Sr6Ge in P21/m; PET-OMat, harmonic, at constant volume, on a structure that the potential relaxed and DFT didn't; harmonic phonon heat capacity at 298 K calculated with a machine-learned potential 172.2 J/(mol K)
Ga12PdTb4 in Im-3m, No. 229; DFT-r2SCAN; E_hull 0.0 meV per atom; DOS at EF 0.19 per eV per atom; bare linear specific-heat coefficient γb 7.7 mJ/(mol K²); theoretical density 8.31 g/cm^3
In5Pt2Y4 in P2/m, No. 10; DFT-r2SCAN; E_hull 61 meV per atom; cohesive energy 4.48 eV per atom; DOS at EF 0.56 per eV per atom; bare linear specific-heat coefficient γb 14.5 mJ/(mol K²); theoretical density 8.16 g/cm^3; SOC-corrected formation energy -0.850 eV per atom
Sc2Co5CuB2 in P4/mbm; DFT-r2SCAN; E_hull 70 meV per atom; cohesive energy 5.10 eV per atom; DOS at EF 0.46 per eV per atom; bare linear specific-heat coefficient γb 11.0 mJ/(mol K²); theoretical density 7.08 g/cm^3
NiSb2Sr2 in C2/m, No. 12; r2SCAN+rVV10; E_hull 76 meV per atom; cohesive energy 3.75 eV per atom; DOS at EF 0.49 per eV per atom; bare linear specific-heat coefficient γb 5.75 mJ/(mol K²); theoretical density 5.51 g/cm^3; SOC-corrected formation energy -0.871 eV per atom
Ba2NiPt6Si in R-3m; DFT-r2SCAN; E_hull 66 meV per atom; cohesive energy 5.43 eV per atom; DOS at EF 0.39 per eV per atom; bare linear specific-heat coefficient γb 9.1 mJ/(mol K²); theoretical density 12.37 g/cm^3; SOC-corrected formation energy -0.652 eV per atom
AgBaIrNi in R3m, No. 160; PBEsol+DMFT; γ 10.000 mJ/(mol K²)
Au2Sr3 in R-3, No. 148; DFT-r2SCAN; E_hull 0.0 meV per atom; cohesive energy 3.14 eV per atom; DOS at EF 0.54 per eV per atom; bare linear specific-heat coefficient γb 6.30 mJ/(mol K²); theoretical density 6.56 g/cm^3; SOC-corrected formation energy -0.698 eV per atom
YCr2Al20 in Fd-3m; DFT-r2SCAN; CV at 50 K 76 J/(mol K); CV at 100 K 255 J/(mol K); CV at 200 K 446 J/(mol K); CV at 298 K 508 J/(mol K); CV at 600 K 557 J/(mol K); CV at 1000 K 568 J/(mol K)
AlCs2H6K in Fm-3m, No. 225; PET-OMAD-S (machine-learned potential); frequency of the lowest Γ-point optical mode (negative values denote imaginary frequencies) 62.54 cm^-1; mean linear expansion coefficient α at 300 K 20.99 ppm/°C; thermodynamic Grüneisen parameter γth at 300 K 0.927; constant-pressure heat capacity at 300 K 151.8 J/(mol K); S_298.15 206.6 J/(mol K)
HfMoSi in Pnma, No. 62; DFT-r2SCAN; volume V at T = 300 K 16.56 A^3/atom; density at 300 K 10.11 g/cm^3; static-lattice bulk modulus 196 GPa; bulk modulus (0 K) 194 GPa; bulk modulus (300 K) 191 GPa; constant-pressure heat capacity at 300 K 68.1 J/(mol K)
Al3As4Ga in I-42m, No. 121; DFT-PBEsol; frequency of the lowest Γ-point optical mode (negative values denote imaginary frequencies) 86.41 cm^-1; mean linear expansion coefficient α at 300 K 3.953 ppm/°C; thermodynamic Grüneisen parameter γth at 300 K 0.522; constant-pressure heat capacity at 300 K 179.28 J/(mol K); S_298.15 234.00 J/(mol K)